DFT results

Calculations on Ba₇In₂SbN₂ [Cmmm] with r2SCAN+rVV10 yield a net spin moment (with spin-orbit coupling) of 0.80 μB per formula unit.

With DFT-r2SCAN, we obtain for Bi4Ta3O14 [C2/c] a net spin moment (with spin-orbit coupling) of 0.97 μB per formula unit.

Calculations on Y₄RhIr₃ [P4/mmm] with DFT-r2SCAN yield a net spin moment (with spin-orbit coupling) of 0.23 μB per formula unit.

Calculations on Fr₃(SO₄)₂ [C2/m] with DFT-r2SCAN yield a net spin moment (with spin-orbit coupling) of 1.00 μB per formula unit.

With DFT-r2SCAN, we obtain for La12In3Bi [P4/mmm] a net spin moment (with spin-orbit coupling) of 1.11 μB per formula unit.

With DFT-r2SCAN, we obtain for PbTi₄S₈ [R3̄m] a net spin moment (with spin-orbit coupling) of 1.04 μB per formula unit.

Calculations on Y₄ZnTe [Pnma] with DFT-r2SCAN yield a net spin moment (with spin-orbit coupling) of 0.26 μB per formula unit.

With DFT-r2SCAN, we obtain for Y7Zn2Te2 [Imm2] a net spin moment (with spin-orbit coupling) of 0.89 μB per formula unit.